{"compound": "Cl/Si3/H slab (ε = +1%, p_s = 1.65×10¹³ cm⁻²)", "method": "VASP (PBE, rigid bands)", "bandgap Stark shift [meV]": 22}
{"compound": "KCuO2 (potassium cuprate(III))", "space_group": "C2/m, No. 12", "method": "DFT-PBEsol", "mean distance d_avg of the 6 nearest atoms from the K site [Å]": 2.669}
{"compound": "Br3 Cu1 V1", "space_group": "Cmcm, No. 63", "method": "r2SCAN+U+rVV10", "ρ [g/cm3]": 4.61}
{"compound": "Sn2SiSe4", "space_group": "Pc", "method": "r2SCANh", "ΔE_f [eV atom⁻¹]": -0.46}